DFT results

[r2SCAN+rVV10] Bi2CuO2I3 (#20): cell volume V (Z = 4) = 789.4 Å³
[DFT-PBEsol] Ru3Rh (#221): unit cell volume = 53.52 Å³, number of formula units Z = 1, volume per atom = 13.38 Å³
[rSCAN] zinc-blende InP (F-43m): volume of the unit cell (Z = 4) = 205.3 Å³, volume per atom = 25.66 Å³
[DFT-PBEsol] TiW2 (#227): unit cell volume (Z = 8) = 404.9 Å³, volume per atom = 16.87 Å³